DFT results

We ran DFT (PBEsol) on HfMoCu (space group P4/nmm) and found that its lowest optical phonon frequency at Γ (imaginary shown as negative) is 74.44 1/cm. When a hole trapped by its own lattice distortion in GaVO₄ (space group C2/m) is calculated with r2SCAN meta-GGA, the polaron binding energy is 0.49 eV, the height of the level above the top of the valence band is 1.43 eV, the structural distortion energy ΔE_dist is 0.94 eV and the hopping barrier is 0.14 eV.